With r²SCAN+rVV10, we obtain for ThSnI$_6$ (P$\bar{3}$1c) (at 300 kelvin) a frequency at 50% cumulative lattice thermal conductivity for 100 nm grains of 24 1/cm and a frequency at 90% cumulative lattice thermal conductivity for 100 nm grains of 111 1/cm.
Calculations on Fe$_4$(C$_2$O$_4$)(PO$_4$)$_2$·2H$_2$O (P2$_1$/c) with r²SCAN+U+rVV10 yield a V/N of 10 Å^3/atom.
Calculations on ML WS$_2$ on a Ca$_2$N electrode with r²SCAN+rVV10 with HSE06 band edges (remark: this method failed a lab check: a barrier's change between two contacts, against spectra) yield a Schottky barrier to the conduction band of 0.440 eV and a Schottky barrier to the valence band of 1.63 eV.
With HSE06 + spin-orbit coupling, we obtain for CrB-type NbB an undoped thermopower S at 300 K with relaxation time inversely proportional to the DOS of 0 μV/K, an undoped thermopower S at 600 K with relaxation time inversely proportional to the DOS of -1 μV/K and an undoped thermopower S at 900 K with relaxation time inversely proportional to the DOS of -3 μV/K.
With r2SCAN, we obtain for Ti$_2$Mn$_3$Al (P4/mmm) a bulk resistivity times mean free path along the axis where the product is largest of 230 ×10⁻¹⁶ Ω m².
Calculations on CaIr2Ga2 (P4/nmm) with r2SCAN yield a mean Bader basin volume V$_{Bader}$ of Ca of 13.3 Å^3, a mean Bader basin volume V$_{Bader}$ of Ir of 24.9 Å^3 and a mean Bader basin volume V$_{Bader}$ of Ga of 13.9 Å^3.
Calculations on Sr2Ag6Al3 (R-3c) with r2SCAN yield an imaginary part of the interband dielectric function at 0.5 eV of 58, an imaginary part of the interband dielectric function at 0.75 eV of 55, an imaginary part of the interband dielectric function at 1 eV of 56, an imaginary part of the interband dielectric function at 1.25 eV of 42, an imaginary part of the interband dielectric function at 1.5 eV of 27 and an imaginary part of the interband dielectric function at 2 eV of 17.
With r2SCAN, we obtain for a neutral Co vacancy (V$_{Co}$) (6-fold site) in GdCo$_4$B (P6/mmm) (relative to the pure elements, supercell of 36 atoms) an energy of formation of 0.9 eV.
Calculations on substitutional Sn on the In site (Sn$_{In}$) in Ag$_2$In$_2$Se$_3$S (C2) (at the allowed chemical potentials that minimize its formation energy) with r²SCAN+rVV10 with HSE06 band edges yield a formation energy at the VBM for charge state +1 of -0.33 eV and a formation energy at the VBM for charge state 0 of 0.82 eV.
With r²SCAN + spin-orbit coupling, we obtain for NaLi5Cl6 (C2/m) a spin-orbit-induced spin splitting in the valence band of 0.00 meV, a valence-band spin-splitting constant of 0.00 eV Å, a CB spin splitting of 0.00 meV and a conduction-band spin-splitting coefficient α of 0.00 eV Å.
With r2SCAN, we obtain for Ga$_8$As$_7$N (F$\bar{4}$3m) (at 600 kelvin) a cutoff frequency for 50% of the phonon heat transport of 54 1/cm and a cutoff frequency for 90% of the phonon heat transport of 103 1/cm.
With r²SCAN+rVV10, we obtain for Ba2ZnAs2 (Cmc21) a single-crystal elastic constant C11 of 91.7 GPa, a single-crystal elastic constant C12 of 25.2 GPa, a single-crystal elastic constant C13 of 20.4 GPa, a single-crystal elastic constant C22 of 47.6 GPa, a single-crystal elastic constant C23 of 28.1 GPa and a single-crystal elastic constant C33 of 46.1 GPa.
With Boltzmann equation in PET-MAD, on a structure that the potential relaxed and DFT didn't, we obtain for CdGa2SiP4 (I-42m) (temperature: 300) an average lattice thermal conductivity at 300 K from the Boltzmann transport equation with a machine-learned potential of 18.93 W m⁻¹ K⁻¹, a MLIP-BTE lattice thermal conductivity κ$_L$ in the best-conducting direction at 300 K of 19.83 W m⁻¹ K⁻¹, a LTC in the most thermally resistive direction at 300 K from the phonon Boltzmann equation with MLIP force constants of 17.13 W m⁻¹ K⁻¹, a MLIP-based Boltzmann-transport lattice thermal conductivity anisotropy (highest/lowest direction) at 300 K of 1.16, an average isotopically pure lattice thermal conductivity at 300 K (BTE, machine-learning potential) of 19.61 W m⁻¹ K⁻¹ and an avg. phonon linewidth/frequency (300 K, BTE, ML potential) of 0.78 %.
With r²SCAN + spin-orbit coupling, we obtain for Bi$_4$SiSe$_7$ (P$\bar{3}$m1) (remark: The undoped crystal's own electrons and holes change the coefficient by 10 μV/K or more up to 10¹⁹ per cm³ at 300 K, up to 10²⁰ at 600 K and up to 10²¹ at 900 K, and the second set's often at heavier doping and lower temperature too. Those values, of which some even have their sign reversed, hang on the gap, and on giving electrons and holes the same relaxation time. r2SCAN usually makes a gap too narrow. HSE06 gives these bands a gap of 0.22 eV) a Seebeck coefficient S$_a$ of the undoped material at 300 K of -138 μV/K, a Seebeck coefficient S$_a$ of the undoped material at 600 K of -99 μV/K and a Seebeck coefficient S$_a$ of the undoped material at 900 K of -97 μV/K.
Calculations on Y$_4$Ru$_2$In$_5$ (P2/m) with r2SCAN yield a spectral position of the reflectivity minimum of 410 nm and a reflectance at the local minimum of the reflection spectrum of 45 %.
Calculations on layered lithium cobalt oxide (geometry optimized at the r²SCAN+U level) with B3LYP yield a computed bandgap energy of 4.4 eV.